We ran r²SCAN on LaPdScSe3 [P21/m] and found that its reflectivity for light of wavelength 450 nm is 37 %, its reflectivity for light of wavelength 550 nm is 38 %, its reflectivity for light of wavelength 633 nm is 38 % and its reflectivity for light of wavelength 650 nm is 38 %. We ran r²SCAN on Ti₄IrS₈ [No. 12] and found that its reflectivity for light of wavelength 450 nm is 34 %, its reflectivity for light of wavelength 550 nm is 34 %, its reflectivity for light of wavelength 633 nm is 37 % and its reflectivity for light of wavelength 650 nm is 38 %.